Task: estimate the DFT-r2SCAN result for monoclinic AgAlGe2O6 in #15 (300 K).
Answer: phonon frequency below which 50% of the heat is carried for a grain size of 100 nm 106 1/cm and phonon frequency below which 90% of the heat is carried for a grain size of 100 nm 321 1/cm